{"compound": "Sc2WO6", "space_group": "C2/c", "method": "r²SCAN", "conventional cell volume [Å³]": 779.8, "number of atoms in the cell": 72}
{"compound": "Cd1 Mo1 O6 Te1", "space_group": "P4̄2₁m", "method": "optB88-vdW", "conventional cell volume (Z = 2) [Å³]": 256.7, "volume per atom [Å³]": 14.26}
{"compound": "cubic SrF2", "space_group": "Fm-3m", "method": "GGA-PBEsol", "conventional cell volume (Z = 4) [Å³]": 191.9, "volume per atom [Å³]": 15.99}
{"compound": "B2 C1 Ce1 Ni2", "space_group": "I4/mmm", "method": "PET-OMat-S (machine-learned potential)", "conventional cell volume (Z = 2) [Å³]": 134.3, "volume per atom [Å³]": 11.19}
{"compound": "As1 Mo1", "space_group": "I4₁md", "method": "GGA-PBEsol", "conventional cell volume (Z = 4) [Å³]": 127.3, "volume per atom [Å³]": 15.91}
{"compound": "In4SeS3", "space_group": "Pm", "method": "r2SCAN+D3(BJ)", "conventional cell volume [Å³]": 218.7, "number of formula units Z": 1, "volume per atom [Å³]": 27.33}
{"compound": "Pt2 Sn1 Y1", "space_group": "Cmcm", "method": "r²SCAN", "conventional cell volume [Å³]": 322.7, "number of atoms in the cell": 16, "volume per atom [Å³]": 20.17}
{"compound": "Cr2AlC MAX phase", "space_group": "P63/mmc", "method": "SevenNet-0 (machine-learned potential)", "conventional cell volume [Å³]": 89.16, "number of formula units Z": 2}
{"compound": "YAgTi2O6", "space_group": "I-42m", "method": "r²SCAN", "conventional cell volume [Å³]": 224.3, "number of formula units Z": 2}
{"compound": "ZrMn₂ Laves phase", "method": "LDA", "conventional cell volume (12 atoms) [Å³]": 160.3, "volume per atom [Å³]": 13.36}
{"compound": "Al1 Cu2 Se4 Tl1", "space_group": "Ama2", "method": "r²SCAN", "conventional cell volume [Å³]": 759.3, "number of atoms in the cell": 32}
{"compound": "Cl6 K1 Na1 Pu1", "space_group": "Cm", "method": "GGA-PBEsol", "conventional cell volume [Å³]": 518.6, "number of atoms in the cell": 18, "volume per atom [Å³]": 28.81}
{"compound": "CaZn2Al2", "space_group": "P4/nmm", "method": "r²SCAN", "conventional cell volume [Å³]": 192.1, "number of atoms in the cell": 10, "volume per atom [Å³]": 19.21}
{"compound": "K1 La1 Ru2 S6", "space_group": "P4/mmm", "method": "GGA-PBE", "conventional cell volume (10 atoms) [Å³]": 207.6}
{"compound": "As2 Ba2 Ca1", "space_group": "Cmcm", "method": "r2SCAN+rVV10", "conventional cell volume [Å³]": 702.2, "number of atoms in the cell": 20, "volume per atom [Å³]": 35.11}
{"compound": "Au1 Ba2 O6 Y1", "space_group": "Fm3̄m", "method": "r²SCAN", "conventional cell volume [Å³]": 590.4, "number of formula units Z": 4}
{"compound": "Hf3 S1 Te5", "space_group": "P3m1", "method": "BEEF-vdW", "conventional cell volume (Z = 1) [Å³]": 279.7, "volume per atom [Å³]": 31.07}
{"compound": "Cs3Ga8Sn", "space_group": "I-4m2", "method": "r²SCAN", "conventional cell volume (24 atoms) [Å³]": 668.2}
{"compound": "Cu1 Pd1 Te3", "space_group": "P3̄m1", "method": "r2SCAN+rVV10", "conventional cell volume [Å³]": 250.2, "number of formula units Z": 2}
{"compound": "pyrite-type PtAs₂", "method": "PET-OMAD-S (machine-learned potential)", "conventional cell volume [Å³]": 215.0, "number of atoms in the cell": 12}
{"compound": "CO₂-III", "space_group": "Cmce", "method": "optB88-vdW", "conventional cell volume [Å³]": 164.0, "number of formula units Z": 4}
{"compound": "vacancy-ordered double perovskite Rb₂SnBr₆", "method": "vdW-DF3-opt2", "conventional cell volume [Å³]": 1186, "number of atoms in the cell": 36}
{"compound": "Ag1 Ba1 N2", "space_group": "P4/mmm", "method": "WC", "conventional cell volume [Å³]": 68.81, "number of formula units Z": 1}
{"compound": "Ag1 C2 Li3 O6", "space_group": "P1", "method": "SevenNet-0 (machine-learned potential)", "conventional cell volume (Z = 1) [Å³]": 138.4}